According to r²SCAN+U, AlMo5O9 [P-3] has a cell volume per atom of 11.4 Å³/atom.

At the rev-vdW-DF2 level, SnSSe [P63mc] (biaxially strained by +1% in the (0001) plane) shows a cell volume per atom of 25.1 Å³/atom.

At the optPBE-vdW level, CaCsSCl [R3m] shows a cell volume per atom of 31.3 Å³/atom.

At the PBEsol level, VPt2Al [Fm-3m] shows a cell volume per atom of 14.5 Å³/atom.

At the optB86b-vdW level, Pt3Se2 [R32] shows a cell volume per atom of 19.0 Å³/atom.

At the r²SCAN+U level, Ag2CrF6 [P42/mnm] shows a cell volume per atom of 14.1 Å³/atom.

According to rVV10, C7H3F2P [P21/m] has a cell volume per atom of 12.8 Å³/atom.

According to r²SCAN+rVV10, EuBi3O4Br4 [P4mm] has a cell volume per atom of 20.7 Å³/atom.

According to MACE-MPA-0 (machine-learned potential), Sc5IrZn4 [P4/mmm] has a cell volume per atom of 18.2 Å³/atom.

According to r²SCAN, Ca3La2Au2 [C2/m] has a cell volume per atom of 32.2 Å³/atom.

At the SevenNet-l3i5 (machine-learned potential) level, ordered Cs0.5K1.5AuSb [Pm] (remark: doubtful: it relaxed to a cell whose proportions differ from the given one's by over 8%) shows a cell volume per atom of 37.6 Å³/atom.

At the HISS level, Zr6SnBi2 [P-62m] shows a cell volume per atom of 23.3 Å³/atom.